When the (011) surface of Sr2SiS4 in P21/m (ending in SrS over S, from the bulk band edges) is calculated with HSE06, the conduction band minimum below the vacuum level is 1.80 eV.
When the (01-1) surface plane of Bi1 Fe1 O1 Te2 in P1 (top layer Te, then Bi) is calculated with r2SCAN, the E_vac − EF is 4.60 eV.
When the (010) surface of BaRhIn3 in Cmmm (ending in Ba over 2 In) is calculated with r2SCAN, the displacement of surface barium atoms away from the middle of the slab is -0.22 Å.
When Ru4ZnAl5 in P4/mmm is calculated with r2SCAN, the V/N is 13.5 Å³/atom.